orthorhombic CuLi2Cs3Te3 (Cmme, No. 67) was studied in HSE06+D3, where its unit cell volume (Z = 4) equals 1115 Å³.
tetragonal CdPd7As2 (I4/mmm, No. 139) was studied in r2SCAN, where its conventional cell volume (20 atoms) equals 327.0 Å³.
Within r2SCAN, orthorhombic GaLa2Ge2 (Cmcm, No. 63) is found to have a cell volume V of 499.2 Å³ and a number of formula units Z of 4.
Within r²SCAN+U, γ-Fe2SiO4 (Fd-3m, No. 227) is found to have a volume of the unit cell (56 atoms) of 562.2 Å³.
monoclinic Cu2PtY8 (C2/m, No. 12) was studied in r2SCAN, where its unit cell volume (Z = 2) equals 575.7 Å³ and its volume per atom equals 26.17 Å³.
Ba2MgS2I2 (I4/mmm) was studied in r2SCAN, where its unit cell volume (14 atoms) equals 450.2 Å³.
Within PBE, CaNiF5 (C2/c) is found to have a cell volume (Z = 4) of 397.3 Å³ and a volume per atom of 14.19 Å³.
Mg2Co5SiB2 (P4/mbm) was studied in r2SCAN, where its volume of the unit cell (Z = 2) equals 203.2 Å³ and its volume per atom equals 10.16 Å³.
rhombohedral Zn15Pd2Sr2 (R-3m, No. 166) was studied in r2SCAN, where its cell volume (hexagonal axes, 57 atoms) equals 935.9 Å³ and its volume per atom equals 16.42 Å³.
Within PET-OMat-S (machine-learned potential), σ-Ni2P2O7 (P21/c, No. 14) (remark: not the ground state) is found to have a volume of the conventional unit cell of 235.6 Å³, a number of atoms in the cell of 22 and a volume per atom of 10.71 Å³.
CoPtAl (Cmcm) was studied in r2SCAN, where its unit-cell volume equals 162.1 Å³, its number of atoms in the cell equals 12 and its volume per atom equals 13.51 Å³.
cubic Hf (Fm-3m, No. 225) was studied in rev-vdW-DF2, where its volume of the conventional unit cell (4 atoms) equals 87.43 Å³.
orthorhombic GaBiSrO4 (Cmcm, No. 63) was studied in r2SCAN, where its unit cell volume equals 446.0 Å³ and its number of formula units Z equals 4.
Within r2SCAN, Ca4SnO2 (Pnma) is found to have a unit cell volume (Z = 4) of 635.3 Å³.
tetragonal AgZrHf (I4mm, No. 107) was studied in LDA, where its unit-cell volume equals 117.5 Å³ and its number of formula units Z equals 2.
Within r²SCAN+SOC, orthorhombic AgScSe2 (P212121, No. 19) is found to have a volume of the conventional unit cell of 357.2 Å³ and a number of formula units Z of 4.